First-principles data

| crystal | space group | theory | result |
|---|---|---|---|
| filled skutterudite Fe$_4$TbP$_{12}$ | - | r²SCAN | hull distance 24 meV atom⁻¹; electronic density of states at the Fermi level N(E$_F$) 0.37 per eV per atom; γ$_{bare}$ 15.0 mJ/(mol K²); mass density 5.36 g/cm^3 |
| In$_2$Ba$_3$Ge$_2$ | Immm | r²SCAN | hull distance 32 meV atom⁻¹; cohesive energy 3.33 eV per atom; electronic density of states at the Fermi level N(E$_F$) 0.36 per eV per atom; γ$_{bare}$ 6.02 mJ/(mol K²); mass density 5.39 g/cm^3 |
| GaIr$_3$Y$_2$ | P6$_3$/mmc | r²SCAN | hull distance 11 meV atom⁻¹; cohesive energy 6.31 eV per atom; electronic density of states at the Fermi level N(E$_F$) 0.43 per eV per atom; γ$_{bare}$ 6.06 mJ/(mol K²); mass density 12.8 g/cm^3; formation energy with SOC -0.891 eV per atom |
| ScNbC | Pmmn | r²SCAN | hull distance 0.0 meV atom⁻¹; cohesive energy 6.63 eV per atom; electronic density of states at the Fermi level N(E$_F$) 0.30 per eV per atom; γ$_{bare}$ 2.16 mJ/(mol K²); mass density 5.29 g/cm^3 |
| Ag$_5$IrY$_6$ | Cmmm | r²SCAN | hull distance 1 meV atom⁻¹; cohesive energy 4.28 eV per atom; electronic density of states at the Fermi level N(E$_F$) 0.64 per eV per atom; γ$_{bare}$ 18.1 mJ/(mol K²); mass density 7.58 g/cm^3; formation energy with SOC -0.434 eV per atom |
| ScV2O4 | I41/amd | r2SCAN+U | hull distance 27 meV atom⁻¹; electronic density of states at the Fermi level N(E$_F$) 0.14 per eV per atom; γ$_{bare}$ 2.38 mJ/(mol K²); mass density 4.41 g/cm^3 |
| RhBa$_8$N$_2$ | C2/m | r2SCAN+rVV10 | hull distance 75 meV atom⁻¹; cohesive energy 3.37 eV per atom; electronic density of states at the Fermi level N(E$_F$) 0.46 per eV per atom; γ$_{bare}$ 11.9 mJ/(mol K²); mass density 3.78 g/cm^3 |
| Al$_2$AgCa | R$\bar{3}$m | r²SCAN | hull distance 1 meV atom⁻¹; cohesive energy 3.37 eV per atom; electronic density of states at the Fermi level N(E$_F$) 0.36 per eV per atom; γ$_{bare}$ 3.44 mJ/(mol K²); mass density 4.16 g/cm^3 |
| Mn$_3$La$_2$Ge$_5$ | Ibam | r²SCAN | hull distance 84 meV atom⁻¹; cohesive energy 4.21 eV per atom; electronic density of states at the Fermi level N(E$_F$) 0.45 per eV per atom; γ$_{bare}$ 10.7 mJ/(mol K²); mass density 6.82 g/cm^3 |
| Pt$_5$IrMn$_2$ | Pbam | r²SCAN | hull distance 41 meV atom⁻¹; cohesive energy 5.69 eV per atom; electronic density of states at the Fermi level N(E$_F$) 0.65 per eV per atom; γ$_{bare}$ 12.16 mJ/(mol K²); mass density 17.96 g/cm^3; formation energy with SOC -0.424 eV per atom |
| YLa$_2$Te$_4$ | I$\bar{4}$2d | r2SCAN+rVV10 | hull distance 52 meV atom⁻¹; cohesive energy 5.02 eV per atom; electronic density of states at the Fermi level N(E$_F$) 0.80 per eV per atom; γ$_{bare}$ 13.23 mJ/(mol K²); mass density 6.71 g/cm^3; formation energy with SOC -1.750 eV per atom |
| AuAgO$_2$ | I4$_1$22 | r²SCAN | hull distance 71 meV atom⁻¹; cohesive energy 3.15 eV per atom; electronic density of states at the Fermi level N(E$_F$) 0.14 per eV per atom; γ$_{bare}$ 1.28 mJ/(mol K²); mass density 9.38 g/cm^3; formation energy with SOC -0.171 eV per atom |
| Zr2MnZn | P4/mmm | r²SCAN | hull distance 94 meV atom⁻¹; cohesive energy 4.15 eV per atom; electronic density of states at the Fermi level N(E$_F$) 0.92 per eV per atom; γ$_{bare}$ 8.72 mJ/(mol K²); mass density 6.73 g/cm^3 |
| FeMg$_2$Sc$_2$ | I4/mmm | r²SCAN | hull distance 31 meV atom⁻¹; cohesive energy 3.27 eV per atom; electronic density of states at the Fermi level N(E$_F$) 0.62 per eV per atom; γ$_{bare}$ 7.30 mJ/(mol K²); mass density 3.13 g/cm^3 |
| AlPdMgBa | R3m | r²SCAN | hull distance 101 meV atom⁻¹; cohesive energy 3.30 eV per atom; electronic density of states at the Fermi level N(E$_F$) 0.68 per eV per atom; γ$_{bare}$ 6.44 mJ/(mol K²); mass density 4.48 g/cm^3 |
| HfPtSi2 | Cmcm | r²SCAN | hull distance 94 meV atom⁻¹; cohesive energy 6.12 eV per atom; electronic density of states at the Fermi level N(E$_F$) 0.15 per eV per atom; γ$_{bare}$ 1.40 mJ/(mol K²); mass density 11.06 g/cm^3; formation energy with SOC -0.774 eV per atom |
| TaAlB4 | P6/mmm | r²SCAN | hull distance 46 meV atom⁻¹; cohesive energy 6.43 eV per atom; electronic density of states at the Fermi level N(E$_F$) 0.12 per eV per atom; γ$_{bare}$ 1.62 mJ/(mol K²); mass density 7.89 g/cm^3; formation energy with SOC -0.381 eV per atom |
| Al$_5$Rh$_6$Ti | Cmmm | r²SCAN | hull distance 10 meV atom⁻¹; cohesive energy 5.73 eV per atom; electronic density of states at the Fermi level N(E$_F$) 0.40 per eV per atom; γ$_{bare}$ 11.3 mJ/(mol K²); mass density 8.21 g/cm^3 |
| GaCu$_3$Ti | Cmcm | r²SCAN | hull distance 41 meV atom⁻¹; cohesive energy 4.03 eV per atom; electronic density of states at the Fermi level N(E$_F$) 0.38 per eV per atom; γ$_{bare}$ 4.45 mJ/(mol K²); mass density 7.91 g/cm^3 |
| Mg14CoCrO16 | Pmmm | r2SCAN+U | hull distance 53 meV atom⁻¹; electronic density of states at the Fermi level N(E$_F$) 0.05 per eV per atom; γ$_{bare}$ 3.8 mJ/(mol K²); mass density 3.93 g/cm^3 |
| Pd$_6$CrV | P4/mmm | r²SCAN | hull distance 0.0 meV atom⁻¹; cohesive energy 4.33 eV per atom; electronic density of states at the Fermi level N(E$_F$) 1.01 per eV per atom; γ$_{bare}$ 19.04 mJ/(mol K²); mass density 10.49 g/cm^3 |
| Sn$_2$AgCa | I4/mmm | r²SCAN | hull distance 77 meV atom⁻¹; cohesive energy 3.22 eV per atom; electronic density of states at the Fermi level N(E$_F$) 0.25 per eV per atom; γ$_{bare}$ 2.40 mJ/(mol K²); mass density 6.62 g/cm^3; formation energy with SOC -0.346 eV per atom |
| MgNi2In4 | R-3m | r²SCAN | hull distance 65 meV atom⁻¹; cohesive energy 3.08 eV per atom; electronic density of states at the Fermi level N(E$_F$) 0.46 per eV per atom; γ$_{bare}$ 7.56 mJ/(mol K²); mass density 6.88 g/cm^3 |
| hexagonal cerium rhodium germanide CeRh6Ge4 | P-6m2 | r²SCAN | hull distance 0.0 meV atom⁻¹; cohesive energy 5.52 eV per atom; electronic density of states at the Fermi level N(E$_F$) 0.57 per eV per atom; γ$_{bare}$ 14.9 mJ/(mol K²); mass density 10.15 g/cm^3 |
| WNi2Pt | Pnma | r²SCAN | hull distance 0.0 meV atom⁻¹; cohesive energy 5.94 eV per atom; electronic density of states at the Fermi level N(E$_F$) 0.59 per eV per atom; γ$_{bare}$ 5.56 mJ/(mol K²); mass density 16.03 g/cm^3; formation energy with SOC -0.191 eV per atom |
| Sc$_5$Si$_6$ | Cmmm | r²SCAN | hull distance 29 meV atom⁻¹; cohesive energy 5.14 eV per atom; electronic density of states at the Fermi level N(E$_F$) 0.37 per eV per atom; γ$_{bare}$ 9.6 mJ/(mol K²); mass density 3.34 g/cm^3 |
| PtNi$_6$Co$_2$ | C2/m | r²SCAN | hull distance 29 meV atom⁻¹; cohesive energy 4.81 eV per atom; electronic density of states at the Fermi level N(E$_F$) 0.92 per eV per atom; γ$_{bare}$ 19.44 mJ/(mol K²); mass density 10.97 g/cm^3; formation energy with SOC -0.023 eV per atom |
| CuTiGe | Pnma | r²SCAN | hull distance 22 meV atom⁻¹; cohesive energy 4.61 eV per atom; electronic density of states at the Fermi level N(E$_F$) 0.59 per eV per atom; γ$_{bare}$ 4.20 mJ/(mol K²); mass density 7.09 g/cm^3 |
| RbMnSe2 | I-4m2 | r2SCAN+rVV10 | hull distance 130 meV atom⁻¹; cohesive energy 3.40 eV per atom; electronic density of states at the Fermi level N(E$_F$) 0.42 per eV per atom; γ$_{bare}$ 3.92 mJ/(mol K²); mass density 4.47 g/cm^3 |
| NiCoSc$_2$ | Amm2 | r²SCAN | hull distance 140 meV atom⁻¹; cohesive energy 4.62 eV per atom; electronic density of states at the Fermi level N(E$_F$) 0.74 per eV per atom; γ$_{bare}$ 7.00 mJ/(mol K²); mass density 5.20 g/cm^3 |
| KLiRhCl6 | P312 | r2SCAN+rVV10 | hull distance 72 meV atom⁻¹; cohesive energy 3.17 eV per atom; electronic density of states at the Fermi level N(E$_F$) 0.37 per eV per atom; γ$_{bare}$ 7.92 mJ/(mol K²); mass density 2.60 g/cm^3 |
| Ga$_2$Ba$_5$Ge$_7$ | C2/m | r²SCAN | hull distance 1 meV atom⁻¹; cohesive energy 3.72 eV per atom; electronic density of states at the Fermi level N(E$_F$) 0.31 per eV per atom; γ$_{bare}$ 10.1 mJ/(mol K²); mass density 5.48 g/cm^3 |